{"formula": "cubic Cs2Hg3Sn2", "sg": "I213, no. 199", "xc": "r2SCAN meta-GGA", "magnetic moment [μB/formula unit]": 0.00}
{"formula": "hexagonal UPtAl", "sg": "P-62m, no. 189", "xc": "HSE06 hybrid DFT", "remark": "other calculations of this phase find no net moment", "total spin moment [μB per formula unit]": 2.34}